Simulation summary

PBEsol+DMFT predicts that Cs2NaRuC6N6 (Fm-3m) has a maximum dynamically screened moment of a d shell in the paramagnetic state of 0.761 Bohr magnetons and a maximum short-time (τ = 0) d-shell moment of 1.524 Bohr magnetons.
PBEsol on HSE06 bands gives electron carriers in chalcopyrite AgInS2 (I-42d) a phonon cutoff energy of 43 meV.
PBEsol gives BaLaMnO4 (I4mm) a bulk modulus B of 127 GPa.
r2SCAN gives La2Co2Te (P63/mmc) a theoretical density of 6.77 g/cm³, an energy relative to competing phases of 60 meV/atom, an atomisation energy per atom of 4.62 eV atom⁻¹ and a total DOS at the Fermi energy of 0.40 per eV per atom.